DFT results

When W<sub>3</sub>Al intermetallic (space group Pm-3n) is calculated with r²SCAN, the unit-cell volume is 122.9 Å³, the number of formula units Z is 2 and the volume per atom is 15.36 Å³.
We ran r²SCAN on the calcium palladium platinum hydride Ca<sub>2</sub>PdPtH<sub>8</sub> (space group C2/m) and found that its unit-cell volume (Z = 2) is 258.7 Å³ and its volume per atom is 10.78 Å³.
When the calcium nickel germanide Ca<sub>5</sub>Ni<sub>17</sub>Ge<sub>8</sub> (space group Amm2) is calculated with GGA-PBE, the unit-cell volume is 909.6 Å³ and the number of formula units Z is 2.
When SiCl<sub>3</sub> (space group R-3) is calculated with PBEsol+D3, the unit-cell volume (hexagonal axes, Z = 6) is 650.0 Å³.
When Th7Rh3 (space group P63mc) is calculated with HSE, the unit-cell volume is 545.2 Å³, the number of atoms in the cell is 20 and the volume per atom is 27.26 Å³.
When Na2GdI5 (space group C2/m) is calculated with r2SCAN+rVV10, the unit-cell volume is 618.6 Å³ and the number of atoms in the cell is 16.
We ran r2SCAN+U on PbV<sub>3</sub>O<sub>6</sub>(PO<sub>4</sub>) (space group Pna2<sub>1</sub>) and found that its unit-cell volume (Z = 4) is 890.4 Å³.
When the indium selenide In<sub>2</sub>Se<sub>5</sub> (space group I4/m) is calculated with r²SCAN, the unit-cell volume (14 atoms) is 393.4 Å³.